Simulation summary

We ran DFT-PBEsol on ScNbSn4 (I422) and found that its unit-cell volume is 275.0 Å³ and its number of atoms in the cell is 12. When ScNiZn2 (F-43m) is calculated with DFT-r2SCAN, the unit-cell volume is 231.5 Å³ and the number of formula units Z is 4. When LiAc2TcO6 (P21/c) is calculated with DFT-r2SCAN, the unit-cell volume (Z = 2) is 255.4 Å³. We ran DFT-r2SCAN on CsMoSe2 (Immm) and found that its unit-cell volume is 542.4 Å³ and its number of formula units Z is 4. When Ca2NbO3 (C2/m) is calculated with MACE-MPA-0 (machine-learned potential), the unit-cell volume is 152.6 Å³ and the number of atoms in the cell is 12. We ran DFT-PBEsol on NaGaTe2 (I4/mcm) and found that its unit-cell volume is 442.1 Å³ and its number of formula units Z is 4. We ran DFT-PBE on Cd6Hg2MgZnTe10 (Pm) and found that its unit-cell volume is 709.6 Å³ and its number of formula units Z is 1. We ran r2SCAN+rVV10 on WFeBi2 (P-3m1) and found that its unit-cell volume is 1979 Å³, its number of formula units Z is 20 and its volume per atom is 24.74 Å³. When orthorhombic NdFeO3 is calculated with r2SCAN+U, the unit-cell volume (20 atoms) is 238.8 Å³. When CaTa2O6 (C2/m) is calculated with vdW-DF2, the unit-cell volume (18 atoms) is 263.8 Å³. We ran DFT-PBEsol on TiNbCN (Pmm2) and found that its unit-cell volume is 42.13 Å³ and its number of atoms in the cell is 4. When SrAgSF (P4/nmm) is calculated with r2SCAN+rVV10, the unit-cell volume is 148.0 Å³, the number of atoms in the cell is 8 and the volume per atom is 18.50 Å³. We ran DFT-r2SCAN on SrTa2O6 (P4/mmm) and found that its unit-cell volume is 123.2 Å³ and its number of formula units Z is 1. We ran DFT-r2SCAN on Y2TiN3 (P-3m1) and found that its unit-cell volume is 76.02 Å³ and its number of atoms in the cell is 6. When AlAs (Pbca) is calculated with r2SCAN+rVV10, the unit-cell volume is 380.6 Å³, the number of formula units Z is 8 and the volume per atom is 23.79 Å³. When HfPd2NiGe2 (P-4m2) is calculated with DFT-PBEsol, the unit-cell volume (Z = 1) is 95.22 Å³. When alpha-quartz SiO2 is calculated with DFT-PBE, the unit-cell volume (9 atoms) is 113.1 Å³. When Nb6AsPS12 (Pm) is calculated with DFT-PBEsol, the unit-cell volume (20 atoms) is 351.0 Å³ and the volume per atom is 17.55 Å³. We ran DFT-r2SCAN on cubic WC and found that its unit-cell volume (8 atoms) is 83.12 Å³. We ran DFT-PBEsol on Mn3CrCo4Ge4 (C2/m) and found that its unit-cell volume (24 atoms) is 282.4 Å³. When TaW3N4 (C2) is calculated with MACE-MPA-0 (machine-learned potential), the unit-cell volume is 165.0 Å³ and the number of formula units Z is 2. We ran DFT (LDA) on V2PdCu (P4/mmm) and found that its unit-cell volume is 50.37 Å³ and its number of formula units Z is 1. We ran DFT-r2SCAN on BaThInP3 (Cmcm) and found that its unit-cell volume is 680.2 Å³ and its number of atoms in the cell is 24. When RhPt3O8 (P2/m) is calculated with DFT-PBE, the unit-cell volume is 131.5 Å³ and the number of formula units Z is 1.